Calculated properties

When CsCuBr2I in I4/mmm is calculated with DFT-PBEsol, the volume of the unit cell (Z = 4) is 627.6 Å³ and the volume per atom is 31.38 Å³.
When rock-salt titanium monoxide is calculated with DFT-PBE, the unit cell volume is 79.04 Å³ and the number of atoms in the cell is 8.
We ran DFT-PBEsol on MgMo<sub>2</sub>O<sub>4</sub> in Fd-3m and found that its conventional cell volume is 611.6 Å³, its number of atoms in the cell is 56 and its volume per atom is 10.92 Å³.
We ran DFT (r2SCAN) on Zr<sub>3</sub>Cu<sub>4</sub>Ge<sub>2</sub> in P-62m and found that its conventional cell volume (Z = 1) is 142.3 Å³.
When CoNi<sub>2</sub> in C2/m is calculated with MEAM (force field), the cell volume V (Z = 4) is 131.8 Å³ and the volume per atom is 10.99 Å³.
When VBr<sub>2</sub>Cl in Fddd is calculated with DFT (r2SCAN), the volume of the conventional unit cell is 1758 Å³ and the number of atoms in the cell is 64.
When CdMgZnSSe<sub>2</sub> in Cc is calculated with DFT (r2SCAN), the unit cell volume (Z = 4) is 592.1 Å³ and the volume per atom is 24.67 Å³.
We ran DFT (LDA) on Ba<sub>2</sub>CaSeO<sub>6</sub> in Fm-3m and found that its unit-cell volume is 527.4 Å³, its number of formula units Z is 4 and its volume per atom is 13.19 Å³.
When Si5CGe4 in Cm is calculated with DFT-PBEsol, the volume of the unit cell (20 atoms) is 374.5 Å³.
When Zr<sub>2</sub>GaSi<sub>2</sub> in C2/c is calculated with DFT (r2SCAN), the conventional cell volume is 339.5 Å³, the number of formula units Z is 4 and the volume per atom is 16.97 Å³.
We ran PBE+D3 on silver aluminum telluride in Amm2 and found that its unit-cell volume is 215.8 Å³, its number of atoms in the cell is 8 and its volume per atom is 26.98 Å³.
When FrHgPuSe<sub>3</sub> in Cmcm is calculated with r2SCAN+rVV10, the unit-cell volume (24 atoms) is 779.3 Å³.
We ran vdW-DF-cx on ZrV in P4/nmm and found that its conventional cell volume (Z = 2) is 70.33 Å³ and its volume per atom is 17.58 Å³.
When Cr<sub>3</sub>InN in Pm-3m is calculated with DFT (r2SCAN), the volume of the unit cell is 59.13 Å³ and the number of atoms in the cell is 5.
When VCu7Ru in Imm2 is calculated with DFT-PBEsol, the unit-cell volume (Z = 2) is 214.1 Å³.
When WSe3 in P4/nmm is calculated with MS2, the unit cell volume (8 atoms) is 280.7 Å³.